DFT results

DFT-r2SCAN predicts that MnTaB (Pmma, No. 51) has a net spin magnetic moment including spin–orbit interaction of 0.28 μB per formula unit. r²SCAN+rVV10 gives AuBa2 (C2/m, No. 12) a net spin magnetic moment including spin–orbit interaction of 0.13 μB per formula unit.